1. HgGa2Se2 (R-3m, no. 166), (0001) slab, top layer half a layer of Hg, then Se, from the bulk band edges: r2SCAN+rVV10 E_vac − E_CBM 4.11 eV
2. RuRh5B4 (C2/m): r²SCAN interband contribution to ε2 at 3 eV 12, interband contribution to ε2 at 5 eV 11
3. O'3-NaNiO2 (C2/m): r2SCAN+U (remark: without scattering by spins) lattice thermal conductivity along the a axis at 300 K from the Boltzmann transport equation with r2SCAN+U 13.19 W/m-K, r2SCAN+U phonon thermal conductivity in the b direction at 300 K from the Boltzmann transport equation 30.22 W/m-K, r²SCAN+U Boltzmann transport lattice thermal conductivity κ_lat along [001] at 300 K 8.60 W/m-K, lattice thermal conductivity along the most conductive direction at 300 K (BTE, r2SCAN+U) 30.22 W/m-K, r2SCAN+U BTE mean phonon thermal conductivity at 300 K neglecting phonon-isotope scattering 17.58 W/m-K
4. KY2Ti2O5S2 (P4/mmm, no. 123): r²SCAN magnetization M 0.08 Bohr magnetons per atom
5. Ge2IrO6 (Cmmm, no. 65): r²SCAN atomic volume 9.8 Å³/atom
6. Sr2La2MgMnO8 (P4/mmm, no. 123): r2SCAN+U shifted to the HSE06 gap ordinary refractive index at 589 nm 2.33, index of refraction along c at a wavelength of 589 nm 2.36
7. CdRh2 (Fd-3m, no. 227): PBEsol atomic volume 15.9 Å³/atom
8. Cs5Au2OI (Immm): r2SCAN+rVV10 shifted to the HSE06 gap na(589 nm) 1.94, index of refraction for b-polarized light (589 nm) 2.07, index of refraction along c at a wavelength of 589 nm 2.13
9. Rb3Mn2GeCl9 (P-3m1): HSE06 computed VBM–CBM gap 3.79 eV
10. Mg5Au4Al4 (I4/m, no. 87): r²SCAN spectral width of the indefinite-permittivity range 0.00 eV, average interband ε₂ between 800 and 2500 nm 64
11. TiNbSbO6 (P-1), (010) surface, ending in O over O and O: r²SCAN surface formation energy 0.79 J m-2
12. MgNiF4 (I41md): r2SCAN+U bulk modulus B 114 GPa
13. YAgCr2O8 (I-4, no. 82): r²SCAN upper limit of the phonon spectrum 963 cm^-1, frequency of the highest longitudinal optical (LO) mode at the Γ point 949 cm^-1, phonon band centre 382 cm^-1, Debye temperature θD from the average phonon frequency 734 K, largest phonon DOS gap 370 cm^-1, zero-point vibrational energy 71.1 meV/atom
14. Ca3ScHf2P6 (C2/m, no. 12): r²SCAN lightness (L*) 69, CIELAB a* -5, yellowness (b*) 7, C* 9
15. In5.25Ga1.75Te10 (R32, no. 155), random alloy: HSE06 computed Eg^SOC 1.70 eV, computed minimum vertical gap between the valence and conduction bands 1.79 eV, computed band gap bowing parameter -0.06 eV
16. Fr3VOF5 (I4mm, no. 107): r2SCAN+SOC total spin magnetisation (μ₀M_spin) 0.05 T
17. CaMgAu (I4/mmm): r²SCAN interband contribution to ε2 at 0.5 eV 51, interband contribution to ε2 at 0.75 eV 64, interband contribution to ε2 at 1 eV 44, interband contribution to ε2 at 1.25 eV 29, interband contribution to ε2 at 1.5 eV 18, interband contribution to ε2 at 2 eV 12
18. VRuRhIr (Pmmm): r²SCAN N(EF) 0.75 per eV per atom
19. AlTeS (P21/c, no. 14), under +1.5% shear between [010] and [001]: PBEsol total energy per atom referenced to zero strain 1.547 meV/atom, shearing stress 1.353 GPa
20. Rb2K2SeS (Pmn21, no. 31), +1% biaxial strain in (010), no Poisson relaxation: r²SCAN average nearest-neighbor distance 3.284 Å, minimum first-shell distance around K 3.176 Å, longest center-to-vertex distance in the K coordination polyhedron 3.320 Å
21. RuIr2Cu (P4/mmm, no. 123): r²SCAN electron occupation of the 4d subshell per ruthenium atom 7.1, centroid of the occupied Ru 4d PDOS (EF = 0) -3.53 eV, electron occupation of the 5d subshell per iridium atom 7.9, centroid of the occupied Ir 5d PDOS (EF = 0) -3.41 eV, electron occupation of the 3d subshell per copper atom 9.7, centroid of the occupied Cu 3d PDOS (EF = 0) -2.92 eV
22. CaTi(SO4)3 (R3c): r²SCAN mean phonon frequency ⟨ω⟩ for Ca atoms 228 cm^-1, mean phonon frequency ⟨ω⟩ for Ti atoms 316 cm^-1, mean phonon frequency ⟨ω⟩ for S atoms 684 cm^-1, mean phonon frequency ⟨ω⟩ for O atoms 505 cm^-1
23. zirconium diselenide (P-3m1, no. 164), temperature: 300, bands: hse06, carriers: electrons, doping: 19: perturbation theory (r2SCAN) ε_inf specified in the AMSET settings 10.7
24. BaPdGeSi2 (I4mm), (100) surface, 4.4 Å film: optPBE-vdW (remark: doubtful) mean density of states in a window of roughly ±0.2 eV centred on EF 0.534 states/eV per atom
25. SrTeSe2 (Pm, no. 6): r2SCAN+rVV10 interband contribution to ε2 at 0.5 eV 11, interband contribution to ε2 at 0.75 eV 20, interband contribution to ε2 at 1 eV 5.6, interband contribution to ε2 at 1.25 eV 2.6, interband contribution to ε2 at 1.5 eV 2.3, interband contribution to ε2 at 2 eV 3.9
26. Nb2NiGe2 (C2/m, no. 12), (100) slab, d_slab = 12.8 Å: HSE12s electron work function 4.28 eV
27. Sr2ZnAsP (Cmc21, no. 36): HSE06+SOC intrinsic conductivity per unit relaxation time (σ/τ) at T = 900 K 0.00060 ×10¹⁸ per Ω m s
28. YW2MoO8 (P2/c): r2SCAN+U shifted to the HSE06 gap computed absorption edge offset above Eg 0.03 eV, direct-transition absorption onset at α = 10 × 10⁴ cm⁻¹ 2.53 eV, linear absorption coefficient (direct transitions, 589 nm) 4.4 per μm, ideal solar conversion efficiency of a 0.5 micron thick PV cell without phonon-assisted absorption 29.9 %
29. Sc8CoNi2 (C2/m, no. 12): r²SCAN product of resistivity and electron mean free path along the least favourable axis 47.2 ×10⁻¹⁶ Ω m², current spin polarisation P -13 %
30. KBePuSe3 (P21/m, no. 11): r2SCAN+rVV10 energy above the hull (EAH) 79 meV/atom, cohesive energy 4.23 eV/atom, volumetric mass density 5.27 g cm⁻³, SOC-corrected formation energy -1.446 eV/atom
31. CrNi2Ir (I-4m2, no. 119), (112) slab, top layer CrNi2Ir, then CrNi2Ir: r²SCAN m_loc of the uppermost Cr sites 2.99 μ_B, m_loc of the uppermost Ni sites 0.55 μ_B
32. CsKMnF4 (I4mm, no. 107): HSE06 computed minimum vertical gap between the valence and conduction bands 5.01 eV